Simulation summary

HSE06 run on BeCd4S5 [I-4, No. 82], chlorine-on-sulfur substitution, 2c site (0, 0.5, 0.25) finished: transition level above valence band (+1/0) = 2.56 eV, transition level below conduction band (+1/0) = 0.03 eV
r2SCAN run on (10-10)-oriented Mg6ScCa surface [P-6m2, No. 187], outermost layer 2 Mg, subsurface Mg finished: work function = 3.69 eV